## Ba₂Bi₂Mg (Cmc2₁), Bi monovacancy, on the 4a site, fractional coordinates 0, 0.44, 0.79
HSE06 results
(1+/2+) level relative to the valence band maximum: 0.41 eV
(1+/2+) level's depth below the conduction band minimum: 0.54 eV
(0/1+) level relative to the valence band maximum: 0.95 eV
(0/1+) level's depth below the conduction band minimum: 0.00 eV

## GeO₄Si (P3₁21), Si self-interstitial
r2SCAN with HSE06 band edges results
(3+/4+) level relative to the valence band maximum: 0.90 eV
(3+/4+) level's depth below the conduction band minimum: 5.61 eV
(2+/3+) level relative to the valence band maximum: 0.97 eV
(2+/3+) level's depth below the conduction band minimum: 5.54 eV

## Cu₂GaO₄Sc (P-3m1), N-on-O substitution, 2d position, fractional coordinates 1/3, 2/3, 0.42
HSE06 results
remark: further charges may be stable
(1−/0) level relative to the valence band maximum: 0.56 eV
(1−/0) level's depth below the conduction band minimum: 1.96 eV

## Ca3SeS2 (P-3m1), Se vacancy
HSE06 results
remark: further charges may be stable
(1+/2+) level relative to the valence band maximum: 1.57 eV
(1+/2+) level's depth below the conduction band minimum: 1.54 eV
(0/1+) level relative to the valence band maximum: 2.55 eV
(0/1+) level's depth below the conduction band minimum: 0.56 eV

## O₂₀Sn₉Ti (C2/m), Sn self-interstitial
HSE06 results
remark: further charges may be stable
(1+/2+) level relative to the valence band maximum: 3.20 eV
(1+/2+) level's depth below the conduction band minimum: 0.07 eV
(0/1+) level relative to the valence band maximum: 3.25 eV
(0/1+) level's depth below the conduction band minimum: 0.02 eV

## HO₃Te (Pna2₁), F-on-O substitution, on the 4a site, fractional coordinates 0.05, 0.55, 0.41
HSE06 results
(1−/1+) level relative to the valence band maximum: 2.55 eV
(1−/1+) level's depth below the conduction band minimum: 1.41 eV

## La₂O₆TiZn (P2₁/c), Zn monovacancy
HSE06 results
(2−/2+) level relative to the valence band maximum: 0.81 eV
(2−/2+) level's depth below the conduction band minimum: 3.88 eV

## Ca2NF (Fd-3m), Gd on Ca's site
HSE06 results
remark: 4f levels left out
(0/1+) level relative to the valence band maximum: 1.93 eV
(0/1+) level's depth below the conduction band minimum: 1.07 eV
(1−/0) level relative to the valence band maximum: 2.36 eV
(1−/0) level's depth below the conduction band minimum: 0.64 eV

## h-BN (P6₃/mmc), C interstitial defect
DD-RSH-CAM results
(1−/0) level relative to the valence band maximum: 2.96 eV
(1−/0) level's depth below the conduction band minimum: 3.78 eV
(2−/1−) level relative to the valence band maximum: 4.84 eV
(2−/1−) level's depth below the conduction band minimum: 1.90 eV

## CdMg₂S₂Se (Cmc2₁), Cd monovacancy
HSE06 results
(0/2+) level relative to the valence band maximum: 1.18 eV
(0/2+) level's depth below the conduction band minimum: 2.26 eV
(1−/0) level relative to the valence band maximum: 1.49 eV
(1−/0) level's depth below the conduction band minimum: 1.94 eV
(2−/1−) level relative to the valence band maximum: 1.63 eV
(2−/1−) level's depth below the conduction band minimum: 1.80 eV

## SeTeZn₂ (Cm), Te monovacancy, on the 2a site, fractional coordinates 0.68, 0, 0.54
DD-RSH-CAM results
remark: further charges may be stable
(0/2+) level relative to the valence band maximum: 1.21 eV
(0/2+) level's depth below the conduction band minimum: 1.39 eV
(2−/0) level relative to the valence band maximum: 2.09 eV
(2−/0) level's depth below the conduction band minimum: 0.50 eV

## O₃SrTi (Imma), H interstitial defect
r2SCAN with HSE06 band edges results
remark: By its imaginary polar vibration the perfect crystal would distort at 0 K, and these numbers are for the undistorted form
(0/1+) level relative to the valence band maximum: 3.38 eV
(0/1+) level's depth below the conduction band minimum: 0.00 eV

## non-crystalline O-In-Ga-Zn (14.3 at.% In, 14.3 at.% Ga and 14.3 at.% Zn, balance O), Cu interstitial defect, avg. over sites
HSE06 results
remark: this method failed its lab check; a learned potential made the glass; only 1 of 6 sites gave a value
(0/1+) level relative to the valence band maximum: 3.22 eV
(0/1+) level's depth below the conduction band minimum: -0.44 eV
(1−/0) level relative to the valence band maximum: 3.36 eV
(1−/0) level's depth below the conduction band minimum: -0.58 eV

## BaZnPF (P4/nmm), F on P's site
HSE06 results
remark: further charges may be stable
(0/2+) level relative to the valence band maximum: 0.64 eV
(0/2+) level's depth below the conduction band minimum: 0.58 eV

## Ga2SiS (I-42d), Gd on Ga's site
r2SCAN with HSE06 band edges results
remark: 4f levels left out
(1−/0) level relative to the valence band maximum: 2.02 eV

## 4H-CSi, Ca-on-C substitution, Wyckoff position 2b at (1/3, 2/3, 0.44)
r2SCAN with HSE06 band edges results
(2−/1−) level relative to the valence band maximum: 2.84 eV
(2−/1−) level's depth below the conduction band minimum: 0.31 eV

## LaBiOSe2 (P4/nmm), Se vacancy, site 2c at 0.25 0.25 0.81
r2SCAN+rVV10 with HSE06 band edges results
remark: further charges may be stable; By its imaginary polar vibration the perfect crystal would distort at 0 K, and these numbers are for the undistorted form
(1+/2+) level relative to the valence band maximum: 1.01 eV
(1+/2+) level's depth below the conduction band minimum: 0.00 eV
(0/1+) level relative to the valence band maximum: 1.01 eV
(0/1+) level's depth below the conduction band minimum: 0.00 eV

## C₂N₂S₂Sr (C2/c), S self-interstitial
DD-RSH-CAM results
(1+/2+) level relative to the valence band maximum: 1.21 eV
(1+/2+) level's depth below the conduction band minimum: 5.32 eV
(0/1+) level relative to the valence band maximum: 1.25 eV
(0/1+) level's depth below the conduction band minimum: 5.28 eV
(1−/0) level relative to the valence band maximum: 4.25 eV
(1−/0) level's depth below the conduction band minimum: 2.27 eV

## MgO₅Zn₄ (P3m1), H interstitial defect
HSE06 results
(0/1+) level relative to the valence band maximum: 2.67 eV
(0/1+) level's depth below the conduction band minimum: 0.05 eV

## As₄Mg₂SiSn (I-4), Sn-on-Mg antisite, on the 2a site, fractional coordinates 0, 0, 0
r2SCAN+rVV10 with HSE06 band edges results
(1+/2+) level relative to the valence band maximum: 1.21 eV
(1+/2+) level's depth below the conduction band minimum: 0.69 eV
(0/1+) level relative to the valence band maximum: 1.35 eV
(0/1+) level's depth below the conduction band minimum: 0.54 eV
(2−/0) level relative to the valence band maximum: 1.86 eV
(2−/0) level's depth below the conduction band minimum: 0.03 eV

## non-crystalline O-Al (40 at.% Al, balance O), Mg-on-Al substitution, avg. over sites
r2SCAN results
remark: the same calculation in HSE06 failed its lab check; a learned potential made the glass
(1−/0) level relative to the valence band maximum: 0.24 eV

## BeCN₂ (I-4m2), Be self-interstitial
DD-RSH-CAM results
(0/2+) level relative to the valence band maximum: 2.35 eV
(0/2+) level's depth below the conduction band minimum: 4.12 eV

## CaO₄Zn₃ (Cm), Al-on-Zn substitution, on the 2a site, fractional coordinates 0.5, 0, 0.49
HSE06 results
(0/1+) level relative to the valence band maximum: 2.98 eV
(0/1+) level's depth below the conduction band minimum: 0.04 eV

## AgGaTe₃Zn (Cm), N-on-Te substitution, on the 2a site, fractional coordinates 0.83, 0, 0.08
r2SCAN+rVV10 with HSE06 band edges results
(1−/0) level relative to the valence band maximum: 0.03 eV
(1−/0) level's depth below the conduction band minimum: 0.94 eV

## BaF₆Si (R-3m), F monovacancy
HSE06 results
(0/1+) level relative to the valence band maximum: 6.80 eV
(0/1+) level's depth below the conduction band minimum: 3.36 eV
(1−/0) level relative to the valence band maximum: 7.46 eV
(1−/0) level's depth below the conduction band minimum: 2.70 eV

## SrY2O4 (Fd-3m), Mg on Y's site
HSE06 results
remark: further charges may be stable
(1−/1+) level relative to the valence band maximum: 0.82 eV
(1−/1+) level's depth below the conduction band minimum: 4.46 eV

## luzonite AlAs₄Ga₃, Si-on-Al substitution
HSE06 results
(0/1+) level relative to the valence band maximum: 1.66 eV
(0/1+) level's depth below the conduction band minimum: 0.00 eV

## R-Nb₂O₅ (C2/m), Mo-on-Nb substitution
r2SCAN with HSE06 band edges results
remark: further charges may be stable
(0/1+) level relative to the valence band maximum: 2.80 eV
(0/1+) level's depth below the conduction band minimum: 0.92 eV

## β-SSn, F-on-S substitution
DD-RSH-CAM results
remark: By its imaginary polar vibration the perfect crystal would distort at 0 K, and these numbers are for the undistorted form
(0/1+) level relative to the valence band maximum: 0.42 eV
(0/1+) level's depth below the conduction band minimum: 0.00 eV

## monoclinic fergusonite LuNbO₄, Cl-on-O substitution, Wyckoff site 8f, x = 0.17, y = 0.29, z = 0.66
HSE06 results
remark: further charges may be stable
(0/1+) level relative to the valence band maximum: 3.90 eV
(0/1+) level's depth below the conduction band minimum: 1.32 eV
(1−/0) level relative to the valence band maximum: 3.96 eV
(1−/0) level's depth below the conduction band minimum: 1.27 eV

## AlGeO3 (P-31m), N on O's site
HSE06 results
(1−/0) level relative to the valence band maximum: 2.43 eV
(1−/0) level's depth below the conduction band minimum: 2.60 eV

## Ba2TiSi2O8 (P4bm), N on O's site, site 2b at 0.5 0 0.37
HSE06 results
(0/1+) level relative to the valence band maximum: 0.89 eV
(0/1+) level's depth below the conduction band minimum: 4.96 eV
(1−/0) level relative to the valence band maximum: 2.09 eV
(1−/0) level's depth below the conduction band minimum: 3.75 eV